Simulation summary

Crystal; Symmetry; Case; Functional; Remark; Result
trigonal PtPbPO6; P312, trigonal; on the lattice of PtPbAsO6; hybrid DFT (HSE06); -; lowest zone-centre optic mode frequency (negative when imaginary) 91.17 cm⁻¹
CoNi3Si2; Ibam; -; DFT (r2SCAN); -; density of states at the Fermi energy 0.49 per eV per atom
amorphous Ta0.44Si0.31Hf0.25O2.22; -; -; r2SCAN+rVV10; a learned potential made the glass; volumetric mass density 6.26 g/cc
tetragonal CaSn4Te5; I4/mmm, tetragonal; electron transport; r2SCAN + SOC; The undoped crystal's own electrons and holes change the coefficient by 10 μV/K or more up to 10¹⁹ per cm³ at 600 K and up to 10²⁰ at 900 K, and the second set's often at heavier doping and lower temperature too. Those values, of which some even have their sign reversed, hang on the gap, and on giving electrons and holes the same relaxation time. r2SCAN usually makes a gap too narrow. HSE06 gives these bands a gap of 0.32 eV; "highest power factor normalised by the relaxation time at room temperature 17 ×10¹⁰ W/(m K² s); highest power factor normalised by the relaxation time at 600 K 67 ×10¹⁰ W/(m K² s); highest power factor normalised by the relaxation time at 900 K 140 ×10¹⁰ W/(m K² s)"
tetragonal U2Ir2In; P4/mbm, tetragonal; substitutional cadmium on the indium site (Cd_In), 1 in 6; DFT (r2SCAN); -; "average DOS within approximately ±0.4 eV of the Fermi level 1.288 states/eV per atom; spin polarisation of the electronic states near the Fermi level 45.88 %; total spin magnetic moment of the cell 21.49 μB; largest atomic spin magnetic moment 1.840 μB"
hexagonal Ta6Ga5; P63/mmc, hexagonal; -; DFT (r2SCAN); -; nearest-neighbour Ta–Ga distance 2.69 Å
TlMn2S4; P2/m; -; DFT (r2SCAN); -; "absolute local spin moment on Mn including SOC 3.44 μB; net spin magnetisation including spin-orbit coupling 6.99 μB per formula unit"
tetragonal NbMoRu6; P4/mmm, tetragonal; substitutional tungsten on the niobium site (W_Nb), 1 in 4; hybrid DFT (HSE06); -; average DOS within approximately ±0.4 eV of the Fermi level 0.771 states/eV per atom
P-31m InSiTe3(0001) on P-3m1 CaO2H2(0001); -; -; r2SCAN+rVV10; -; "interfacial work of separation 0.21 J/m²; shortest distance across the interface 2.60 Å; dipole potential step across the interface 0.20 eV"
cubic BaBi2O4; Fd-3m, cubic; -; DFT (r2SCAN); doubtful; hole eff. mass (directional harmonic avg.) 2.780 m0
La3AuSiS7; P63; -; DFT (r2SCAN); -; "∂Eg/∂p -27.8 meV/GPa; calculated slope of Eg versus the natural logarithm of volume 1.88 eV; calculated direct band gap deformation potential ∂Eg,dir/∂ln V 1.88 eV; bulk modulus (K) 67.5 GPa"
orthorhombic V4As2N; Pbam, orthorhombic; -; DFT (r2SCAN); -; "ρ × λ (worst axis) 19.2 ×10⁻¹⁶ Ω m²; spin polarization P of the electric current -16 %"
monoclinic Be2Ge2As3P; C2, monoclinic; electron transport; r2SCAN + SOC; The undoped crystal's own electrons and holes change the coefficient by 10 μV/K or more up to 10¹⁸ per cm³ at 900 K, and the second set's often at heavier doping and lower temperature too. Those values hang on the gap, and on giving electrons and holes the same relaxation time. r2SCAN usually makes a gap too narrow. HSE06 gives these bands a gap of 1.24 eV; "maximum S²σ/τ at room temperature for abs(S) ≥ 100 μV/K 5.0 ×10¹⁰ W/(m K² s); maximum S²σ/τ at 600 K for abs(S) ≥ 100 μV/K 19 ×10¹⁰ W/(m K² s)"
matlockite (PbClF); P4/nmm, tetragonal; electron transport; r2SCAN + SOC; -; "thermopower S with 1e+18 carriers/cm³ at room temperature -412 μV K⁻¹; thermopower S with 1e+19 carriers/cm³ at room temperature -221 μV K⁻¹; thermopower S with 1e+20 carriers/cm³ at room temperature -73 μV K⁻¹; thermopower S with 1e+21 carriers/cm³ at room temperature -63 μV K⁻¹"
LiRh2Al; Fm-3m; -; DFT (LDA); -; V/N 12.2 A^3/atom
CrB-type YGe; Cmcm, orthorhombic; -; DFT (r2SCAN); -; V/N 22.7 A^3/atom
amorphous In51Ge22Si14Zn13 oxide; -; -; r2SCAN+rVV10; a learned potential made the glass; "harmonic heat capacity at 500 K 0.507 kJ/(kg K); harmonic heat capacity at 600 K 0.526 kJ/(kg K)"
monoclinic Ba3Ca2Si2N6; C2/c, monoclinic; at 600 K; DFT (r2SCAN); -; "κL along a 1.6 W/(m·K); κL,b 1.4 W/(m·K); κ_lat (c axis) 1.5 W/(m·K)"
T′-La2CuO4; I4/mmm, tetragonal; La(3d5/2) photoemission peak; hybrid DFT (HSE06); -; core-electron binding energy (CEBE) measured from the VB top 826.54 eV
orthorhombic ordered Ba0.5Ca0.5Ga; Cmcm, orthorhombic; -; DFT (r2SCAN); -; "principal EFG component Vzz at the Ba site -4.13 ×10²¹ V/m²; (Vxx − Vyy)/Vzz at the Ba site 0.52; unsigned quadrupole coupling constant (QCC) of Ba 23.6 MHz; highest Ba NQR frequency 12.3 MHz; principal EFG component Vzz at the Ca site 0.78 ×10²¹ V/m²; (Vxx − Vyy)/Vzz at the Ca site 0.30"
orthorhombic FeRuSi; Pnma, orthorhombic; -; DFT (PBEsol); -; "electron-phonon-coupling-weighted log-average phonon energy 23.2 meV; λ × mean-squared phonon energy 207 meV²"
monoclinic SrAgScSe3; P21/m, monoclinic; hole transport; HSE06 + SOC; -; "thermopower S with 1e+18 carriers/cm³ at 900 K 619 μV K⁻¹; thermopower S with 1e+19 carriers/cm³ at 900 K 422 μV K⁻¹; thermopower S with 1e+20 carriers/cm³ at 900 K 231 μV K⁻¹; thermopower S with 1e+21 carriers/cm³ at 900 K 84 μV K⁻¹"
tetragonal BaCu2As2; P4/nmm, tetragonal; +3.6% shear strain between [001] and [100]; hybrid DFT (HSE06); -; lowest zone-centre optic mode frequency (negative when imaginary) 66.74 cm⁻¹
orthorhombic Y2PtCuGa4; Amm2, orthorhombic; -; DFT (r2SCAN); -; bulk modulus 107 GPa